Task: estimate the r2SCAN+U result for NaLiNi2F6 in R3.
Answer: cell volume V (hexagonal axes) 327.6 Å³, number of atoms in the cell 30 and volume per atom 10.92 Å³

Task: estimate the PBEsol result for HfTiZr2N in Pmmm.
Answer: cell volume V 84.67 Å³ and number of atoms in the cell 5

Q: What does r²SCAN give for Sc2IrNi in Fm-3m?
A: The cell volume V is 258.6 Å³ and the number of formula units Z is 4.

Q: What does r2SCAN+rVV10 give for PaAg2 in R-3m?
A: The cell volume V (hexagonal axes, Z = 3) is 181.9 Å³.

Q: What does r2SCAN+rVV10 give for C8H14INO2Si in P21?
A: The cell volume V is 550.8 Å³ and the number of formula units Z is 2.

Task: estimate the r2SCAN+rVV10 result for La-123 (Ba2LaCu3O7).
Answer: cell volume V (Z = 1) 176.9 Å³

Q: What does PBEsol give for YAgSSe in P21?
A: The cell volume V is 177.2 Å³ and the number of formula units Z is 2.

Q: What does PBEsol give for CaTiO3 in P4mm (remark: doubtful)?
A: The cell volume V (Z = 1) is 58.18 Å³.

Q: What does SevenNet-l3i5 (machine-learned potential) give for Sr2OBrI in C2/m?
A: The cell volume V (Z = 4) is 686.3 Å³.

Task: estimate the r2SCAN+rVV10 result for Mg6Zr4As5Se5 in P-3m1.
Answer: cell volume V 408.0 Å³, number of atoms in the cell 20 and volume per atom 20.40 Å³

Q: What does SCAN+rVV10 give for Li2CN2 in R-3m?
A: The cell volume V (hexagonal axes) is 154.4 Å³, the number of atoms in the cell is 15 and the volume per atom is 10.29 Å³.

Q: What does PBE+U give for BaSmNi2O5 in P4/mmm?
A: The cell volume V is 118.5 Å³ and the number of atoms in the cell is 9.